formula, symmetry, theory, formation enthalpy [eV atom⁻¹], observed
Ga₃AsP₂, No. 119, r2SCAN meta-GGA, -0.49, -
NiKF₄, No. 63, r2SCAN+U, -2.31, -
AlBi₂Se₄Br, No. 12, r2SCAN+D4, -0.68, -
SnZr₂GeTe₂, No. 139, r2SCAN meta-GGA, -0.78, -
InLi₃Te₂I₂, No. 166, r2SCAN+rVV10, -1.01, -
CsBO₄H₄, No. 90, r2SCAN meta-GGA, -1.63, -
RhLi₃, No. 191, r2SCAN+D4, -0.02, -
ZnNiLa, No. 189, r2SCAN meta-GGA, -0.35, -
Cu2HfTe3, C2/m, r2SCAN meta-GGA, -0.56, -
MnCoSr₂O₆, No. 225, r2SCAN+U, -2.19, -
SrNa₄P₂, No. 166, r2SCAN+rVV10, -0.65, -
BaAgSF, No. 129, HSE06 hybrid DFT, -2.19, -
SnRuTh, No. 62, r2SCAN meta-GGA, -0.59, -
Ti₄KCO₄, No. 166, r2SCAN meta-GGA, -2.31, -
Ba(N3)2, P21/m, HSE06 hybrid DFT, -0.10, formation enthalpy = -22.2 kJ/mol (298 K)
TiNiGe, R3m, r2SCAN meta-GGA, -0.70, -
L11 silver antimony ditelluride, -, DFT-LDA, -0.07, "AgSbTe2 (Fm-3m): formation enthalpy = -44.5 kJ/mol (298 K, EMF)"
SnGaSr, No. 186, HSE06 hybrid DFT, -0.55, -
Cs2Ga2GeAs4, C2/c, r2SCAN meta-GGA, -0.48, -
Pd₂KP₂, No. 123, r2SCAN meta-GGA, -0.48, -
FeRbSe₂, No. 119, r2SCAN meta-GGA, -0.85, -
ThNi, Pnma, DFT (PBE), -0.44, -
rock-salt titanium(IV) carbide, No. 225, DFT (PBE), -0.88, "formation enthalpy = -185 kJ/mol (NaCl type, 298 K)"
CsNb2Te4, Pmm2, vdW-DF3-opt2, -0.61, -